* SrTiN2 [P4/nmm], N vacancy, site 2a at 0.75 0.25 0: r2SCAN with HSE06 band edges zero phonon line (hole capture at charge +1) 1.00 eV, mean phonon energy (hole capture at charge +1) 65 meV
* RbK2Gd(AsO4)2 [P-3m1]: r2SCAN site moments (Gd) 6.85 μB
* Rb3BiPa2O9 [P-3m1]: r2SCAN energy above hull 0.0 meV/atom, cohesive energy 5.53 eV/atom, density 7.34 g/cm³, formation energy with spin-orbit coupling -2.656 eV/atom
* C₁₀H₂₈Cl₄P₄Si [P1̄]: r2SCAN+rVV10 field gradient Vzz (Si) -4.18 ×10²¹ V/m², field gradient's asymmetry (Si) 0.07
* AgCoF6 [P-1]: r2SCAN+U+rVV10 distance to the next valence band of its spin 0.57 eV
* CoCaF₅ [C2/m]: r2SCAN+U energy above hull 23 meV/atom, density 3.17 g/cm³
* In₂Pt₉Y [P4/mmm]: r2SCAN mean interband ε2 from 800 to 2500 nm 41
* AcO₂H₂Cl [Pnma]: r2SCAN electron mass (along b) 0.38 m_e, electron mass (along c) 0.42 m_e, electron mass (along a) 0.45 m_e
* double perovskite barium magnesium tungstate [Fm3̄m]: r2SCAN static permittivity 21 [observed: static permittivity = 19 (complex perovskite, at microwave frequency)]
* OsSrLi₂Cl₈ [P1̄]: r2SCAN+rVV10 sizes of spin moments (with spin-orbit coupling, Os) 1.05 μB
* Co₂Fe [C2/m]: r2SCAN log moment slope with log volume 0.40, hydrostatic bulk modulus 201 GPa
* Cs2MnBr4 [I4/mmm]: HSE06+BSE (remark: not the ground state) binding energy of the lowest direct exciton 1.376 eV, energy of the lowest bright exciton 3.871 eV, refractive index at 589 nm with excitons 1.824
* ordered In₀.₇₅Al₀.₂₅N [Cm], aluminum 2p core state, reference: aluminium, in space group 225: r2SCAN binding energy from the valence band top 72.23 eV, binding energy shift -0.47 eV, initial state part of the shift -1.95 eV, screening part of the shift 1.48 eV
* Ga₃Zn₄AgSr₂ [P4̄m2]: r2SCAN states at the Fermi level 0.44 per eV per atom
* a-Ti₀.₅₆Co₀.₄₄: r2SCAN (remark: a learned potential made the glass) harmonic heat capacity (500 K) 0.460 J/(g K), harmonic heat capacity (600 K) 0.464 J/(g K)
* BaSn [Cmcm]: HSE06+SOC undoped carriers of each sign (300 K) 2.9e+20 per cm³, undoped carriers of each sign (600 K) 3.3e+20 per cm³, undoped carriers of each sign (900 K) 4e+20 per cm³